First-principles data

We ran hybrid DFT (HSE06) on Y<sub>2</sub>CuO<sub>4</sub> [Cmce] and found that its cell volume V is 349.4 Å³ and its number of atoms in the cell is 28.
When CrIr5 [Cmmm] is calculated with DFT (r2SCAN), the cell volume V (Z = 2) is 167.2 Å³.